Computed values

Task: estimate the DFT (r2SCAN) result for CuInS$_{3}$Ti (#11).
Answer: bulk modulus divided by modulus of rigidity 1.72, longitudinal wave speed c$_{L}$ 3.93 km/s, transverse sound velocity 2.25 km/s, Debye velocity 2.50 km/s, T$_{Debye}$ 273 K and theoretical minimum κ$_{L}$ 0.63 W m⁻¹ K⁻¹

Q: What does DFT (r2SCAN) give for AlCa$_{2}$Cu$_{4}$Ge$_{3}$ (#115) (remark: metallic, and in good metals electrons carry most of the heat)?
A: The bulk modulus divided by modulus of rigidity is 1.94, the longitudinal wave speed c$_{L}$ is 5.12 km/s, the transverse sound velocity is 2.83 km/s, the Debye velocity is 3.15 km/s, the T$_{Debye}$ is 364 K and the theoretical minimum κ$_{L}$ is 0.90 W m⁻¹ K⁻¹.

Q: What does DFT (r2SCAN) give for LaO$_{11}$Sr$_{2}$Ta$_{3}$ (#71)?
A: The bulk modulus divided by modulus of rigidity is 1.84, the longitudinal wave speed c$_{L}$ is 5.74 km/s, the transverse sound velocity is 3.22 km/s, the Debye velocity is 3.58 km/s, the T$_{Debye}$ is 439 K and the theoretical minimum κ$_{L}$ is 1.1 W m⁻¹ K⁻¹.

Task: estimate the DFT (r2SCAN) result for Cu$_{2}$PdPt$_{3}$ (#164) (remark: metallic, and in good metals electrons carry most of the heat).
Answer: bulk modulus divided by modulus of rigidity 2.88, longitudinal wave speed c$_{L}$ 4.49 km/s, transverse sound velocity 2.18 km/s, Debye velocity 2.45 km/s, T$_{Debye}$ 302 K and theoretical minimum κ$_{L}$ 0.84 W m⁻¹ K⁻¹

Task: estimate the DFT (r2SCAN) result for Co$_{3}$RuV$_{2}$ (#65) (remark: metallic, and in good metals electrons carry most of the heat).
Answer: bulk modulus divided by modulus of rigidity 1.85, longitudinal wave speed c$_{L}$ 6.37 km/s, transverse sound velocity 3.57 km/s, Debye velocity 3.97 km/s, T$_{Debye}$ 518 K and theoretical minimum κ$_{L}$ 1.4 W m⁻¹ K⁻¹

Q: What does DFT (r2SCAN) give for NaLaP4O12 (P21/c)?
A: The bulk modulus divided by modulus of rigidity is 1.50, the longitudinal wave speed c$_{L}$ is 5.18 km/s, the transverse sound velocity is 3.08 km/s, the Debye velocity is 3.41 km/s, the T$_{Debye}$ is 427 K and the theoretical minimum κ$_{L}$ is 1.1 W m⁻¹ K⁻¹.

Q: What does DFT (r2SCAN) give for La$_{4}$Pd$_{3}$Pt (#25) (remark: metallic, and in good metals electrons carry most of the heat)?
A: The bulk modulus divided by modulus of rigidity is 3.89, the longitudinal wave speed c$_{L}$ is 3.40 km/s, the transverse sound velocity is 1.49 km/s, the Debye velocity is 1.68 km/s, the T$_{Debye}$ is 170 K and the theoretical minimum κ$_{L}$ is 0.41 W m⁻¹ K⁻¹.

Q: What does r2SCAN+rVV10 give for Ge$_{2}$Na$_{2}$Se$_{6}$Zn (#140)?
A: The bulk modulus divided by modulus of rigidity is 1.74, the longitudinal wave speed c$_{L}$ is 3.02 km/s, the transverse sound velocity is 1.72 km/s, the Debye velocity is 1.92 km/s, the T$_{Debye}$ is 194 K and the theoretical minimum κ$_{L}$ is 0.42 W m⁻¹ K⁻¹.